First-principles data

formula; symmetry; functional; result
BaCaGaRh; R3m, rhombohedral; r2SCAN+rVV10; "ωp 2.78 eV; vF,rms 3.78 ×10⁵ m/s; ρ·λ 25.4 ×10⁻¹⁶ Ω m²; minimum plasma energy ħω_p 2.41 eV; largest principal plasma frequency 2.95 eV; figure of merit ρλ along the optimal transport axis 23.3 ×10⁻¹⁶ Ω m²"
Ir2SnU2; P4/mbm, tetragonal; DFT (r2SCAN); "ωp 1.80 eV; vF,rms 1.34 ×10⁵ m/s; ρ·λ 23.7 ×10⁻¹⁶ Ω m²; minimum plasma energy ħω_p 1.71 eV; largest principal plasma frequency 1.98 eV; figure of merit ρλ along the optimal transport axis 18.7 ×10⁻¹⁶ Ω m²"
Ce3In5; Cmcm; DFT (r2SCAN); "ωp 2.37 eV; vF,rms 2.80 ×10⁵ m/s; minimum plasma energy ħω_p 2.18 eV; largest principal plasma frequency 2.55 eV"
CHgTh3; Pm-3m, cubic; DFT (r2SCAN); "ωp 4.44 eV; vF,rms 5.51 ×10⁵ m/s; ρ·λ 14.0 ×10⁻¹⁶ Ω m²"
spinel MnSe4Yb2; -; r2SCAN+rVV10; "ωp 0.86 eV; vF,rms 1.12 ×10⁵ m/s; ρ·λ 95.7 ×10⁻¹⁶ Ω m²; spin polarization of the current 70 %"
Co4Ge3La2P; P4mm, tetragonal; DFT (r2SCAN); "ωp 3.64 eV; vF,rms 3.79 ×10⁵ m/s; ρ·λ 15.3 ×10⁻¹⁶ Ω m²; minimum plasma energy ħω_p 3.39 eV; largest principal plasma frequency 4.10 eV; figure of merit ρλ along the optimal transport axis 13.3 ×10⁻¹⁶ Ω m²"
CuMg2Ni; P4/mmm, tetragonal; DFT (r2SCAN); "ωp 6.04 eV; vF,rms 7.50 ×10⁵ m/s; ρ·λ 10.7 ×10⁻¹⁶ Ω m²; minimum plasma energy ħω_p 5.99 eV; largest principal plasma frequency 6.16 eV; figure of merit ρλ along the optimal transport axis 10.6 ×10⁻¹⁶ Ω m²"
CrPt6Zn; P4/mmm; DFT (r2SCAN); "ωp 3.83 eV; vF,rms 2.47 ×10⁵ m/s; ρ·λ 10.4 ×10⁻¹⁶ Ω m²; minimum plasma energy ħω_p 3.20 eV; largest principal plasma frequency 4.11 eV; figure of merit ρλ along the optimal transport axis 9.03 ×10⁻¹⁶ Ω m²"
Y6RuBi2; P-62m; r2SCAN+rVV10; "ωp 1.80 eV; vF,rms 2.42 ×10⁵ m/s; ρ·λ 40.8 ×10⁻¹⁶ Ω m²; minimum plasma energy ħω_p 1.52 eV; largest principal plasma frequency 2.25 eV; figure of merit ρλ along the optimal transport axis 27.8 ×10⁻¹⁶ Ω m²"
Mg4Ru; I4/m, tetragonal; DFT (r2SCAN); "ωp 3.93 eV; vF,rms 5.12 ×10⁵ m/s; ρ·λ 16.9 ×10⁻¹⁶ Ω m²; minimum plasma energy ħω_p 3.57 eV; largest principal plasma frequency 4.10 eV; figure of merit ρλ along the optimal transport axis 15.7 ×10⁻¹⁶ Ω m²"
AlC2Ta2Ti; P6_3/mmc, hexagonal; DFT (r2SCAN); "ωp 3.88 eV; vF,rms 5.72 ×10⁵ m/s; ρ·λ 19.3 ×10⁻¹⁶ Ω m²; minimum plasma energy ħω_p 2.36 eV; largest principal plasma frequency 4.45 eV; figure of merit ρλ along the optimal transport axis 14.9 ×10⁻¹⁶ Ω m²"
Ti3Ir2Si3; Cmcm; DFT (r2SCAN); "ωp 3.10 eV; vF,rms 3.01 ×10⁵ m/s; ρ·λ 16.6 ×10⁻¹⁶ Ω m²; minimum plasma energy ħω_p 2.94 eV; largest principal plasma frequency 3.28 eV; figure of merit ρλ along the optimal transport axis 14.4 ×10⁻¹⁶ Ω m²"
Pt9TiZn2; P4/mmm, tetragonal; DFT (r2SCAN); "ωp 4.62 eV; vF,rms 3.96 ×10⁵ m/s; ρ·λ 9.90 ×10⁻¹⁶ Ω m²; minimum plasma energy ħω_p 3.96 eV; largest principal plasma frequency 4.92 eV; figure of merit ρλ along the optimal transport axis 8.74 ×10⁻¹⁶ Ω m²"
Ba6Pd2PtRh; R3, rhombohedral; DFT (r2SCAN); "ωp 2.44 eV; vF,rms 3.86 ×10⁵ m/s; ρ·λ 32.9 ×10⁻¹⁶ Ω m²; minimum plasma energy ħω_p 2.07 eV; largest principal plasma frequency 3.05 eV; figure of merit ρλ along the optimal transport axis 21.5 ×10⁻¹⁶ Ω m²"
Ni4SnZn; C2/m, monoclinic; DFT (r2SCAN); "ωp 5.12 eV; vF,rms 4.48 ×10⁵ m/s; ρ·λ 8.98 ×10⁻¹⁶ Ω m²; minimum plasma energy ħω_p 4.54 eV; largest principal plasma frequency 5.71 eV; figure of merit ρλ along the optimal transport axis 7.39 ×10⁻¹⁶ Ω m²"
Ga8Ir3Lu3; Immm, orthorhombic; DFT (r2SCAN); "ωp 3.13 eV; vF,rms 3.93 ×10⁵ m/s; ρ·λ 21.6 ×10⁻¹⁶ Ω m²; minimum plasma energy ħω_p 2.38 eV; largest principal plasma frequency 3.54 eV; figure of merit ρλ along the optimal transport axis 16.5 ×10⁻¹⁶ Ω m²"